With HSE06, we obtain for Cr2V3Se6 (C2/m) a computed band gap of 1.15 eV.
With HSE06, we obtain for Ba2BiInO6 (R-3) a computed band gap of 1.47 eV.
Experimentally, unstrained C (graphite, P63/mmc) has a band gap of 0.0 eV (0 K). With PBEsol, we obtain for graphite (C) (P63/mmc) (+2.4% biaxial strain in the (0001) plane, other dimensions held) a computed band gap of 0.00 eV.
Calculations on Ta2Ni2H3 (Pmc21) with r2SCAN yield a computed band gap of 0.00 eV.
Measurements on ZnF2 (P42/mnm) find a band gap of 7.0 eV. Calculations on ZnF2 (R-3m) (no spin) with r2SCAN+rVV10 yield a computed band gap of 4.61 eV.
With HSEsol, we obtain for BaAg2Te2 (I4/mmm) a computed band gap of 1.28 eV.
Calculations on Rb7Br9 (P2/m) with r2SCAN+rVV10 yield a computed band gap of 2.69 eV.
Calculations on ordered Mg0.2Cd0.8Se (I-4) with DD-r2SCANH with spin-orbit coupling yield a computed band gap of 2.28 eV.
With PBE, we obtain for V2BO4 (Fd-3m) a computed band gap of 0.00 eV.
With HSE06, we obtain for Ca2PCl (C2/c) a computed band gap of 2.19 eV.
Calculations on RbAuF4 (I4/mcm) with HSE06 yield a computed band gap of 4.72 eV.
With r2SCAN, we obtain for FeO(OH) (I41md) a computed band gap of 1.50 eV.
With G0W0 with spin-orbit coupling, we obtain for Zn3Te2I2 (P-4m2) a computed band gap of 2.92 eV.
Calculations on LiCrSnO4 (Imma) with HSE06 yield a computed band gap of 4.05 eV.
Calculations on TiWAlC (P-6m2) with WC yield a computed band gap of 0.00 eV.
With r2SCAN+rVV10, we obtain for AgSbBr4 (P2/c) a computed band gap of 2.09 eV.
Calculations on the (11-20) Al3NPAs surface (P3m1) (5.5 Å slab) with HSEsol yield a computed band gap of 1.37 eV.
With PBE, we obtain for TmCuP2Se6 (P31c) (remark: 4f levels left out) a computed band gap of 1.58 eV.
With HSE06@PBE, we obtain for AgBiO2 (R-3m) a computed band gap of 1.92 eV.
As measured, unstrained SiC (3C, F-43m) has a band gap of 2.39 eV (298 K). With HSEsol, we obtain for 3C-SiC (F-43m) (+1% equibiaxial strain in (001)) a computed band gap of 2.01 eV.
As measured, GaAs (cubic, F-43m) at ambient pressure has a band gap of 1.35 eV. Calculations on zinc-blende GaAs (external pressure of 2 GPa) with PBE0 yield a computed band gap of 2.16 eV.
In experiments on BN (hexagonal, P63/mmc), the band gap is 6.4 eV (approximate). With HSE06, we obtain for w-BN (P63mc) a computed band gap of 6.52 eV.
With HSE06, we obtain for LiBeN (Pnma) a computed band gap of 2.86 eV.
Calculations on Mg5HgGa3Al (R3m) with PBE yield a computed band gap of 0.00 eV.
When Ga0.5In0.5P (alloy, F-43m) is measured, the band gap is 1.85 eV (direct). Calculations on CuAu-ordered InGaP2 (P-4m2) with TASK yield a computed band gap of 2.12 eV.
Calculations on RuOsSi2 (P4/mmm) with PBEsol yield a computed band gap of 0.00 eV.
With HSE06+D3, we obtain for Cu2ZrF6 (P-31m) a computed band gap of 3.12 eV.
Calculations on delafossite CuInO2 (R-3m) with r2SCAN yield a computed band gap of 0.67 eV.
Calculations on RbMoReAs2 (Amm2) with HSE06 yield a computed band gap of 0.50 eV.
In experiments on AlAs (zincblende, F-43m) at ambient pressure, the band gap is 2.15 eV (300 K, indirect). With GW (G₀W₀@PBEsol), we obtain for zinc-blende AlAs (F-43m) (external pressure of 2 GPa) a computed band gap of 1.95 eV.
With HSE06, we obtain for LiIn2Te3I (Cm) a computed band gap of 1.90 eV.
As measured, TeO2 (P41212) has an optical gap of 3.5 eV. With r2SCAN+rVV10, we obtain for TeO2 (P21) a computed band gap of 3.84 eV.